Simulation summary

L21 Pd2TiAl, (100) slab, terminated by half a plane of Pd over TiAl
functional: DFT-r2SCAN
half the trace of the surface stress tensor (tensile positive): 3.0 N/m

Tm(OH)2Cl (P2_1/m), (100) slab, terminated by O over H
functional: r²SCAN+rVV10
remark: 4f levels left out
half the trace of the surface stress tensor (tensile positive): 1.1 N/m

Sc5NiZn4 (P4/mmm), (105) slab, terminated by Sc5NiZn4 over Sc5NiZn4
functional: DFT-r2SCAN
half the trace of the surface stress tensor (tensile positive): 1.5 N/m

zinc sulphate (ZnSO4) (Cmcm), (112) slab, terminated by O over O and O
functional: DFT-r2SCAN
half the trace of the surface stress tensor (tensile positive): 0.4 N/m

Cs2PtH6 (Fm-3m), (111) surface, ending in Cs over 3 H
functional: DFT-r2SCAN
half the trace of the surface stress tensor (tensile positive): 0.3 N/m

Sc7GeS5 (Cmcm), (130) slab, terminated by ScGe over 2 Sc and 2 S
functional: DFT-r2SCAN
half the trace of the surface stress tensor (tensile positive): 1.5 N/m

B2 cobalt aluminide (Pm-3m), (100) slab, terminated by half a plane of Al over Co
functional: DFT-r2SCAN
half the trace of the surface stress tensor (tensile positive): 2.7 N/m

Rb3Sc2Cl9 (R-3c), (01-12) slab, terminated by half a plane of Cl over Rb
functional: r²SCAN+rVV10
half the trace of the surface stress tensor (tensile positive): 0.3 N/m